Simulation summary

Compound & Space group & Case & Method & ⟨δ⟩ relative to CaSnO₃ or SnO₂ [mm/s] \\
\hline
Ag₃Sn₅P₆ & I-43m & Mössbauer hyperfine parameters of 119Sn & r²SCAN & 2.03 \\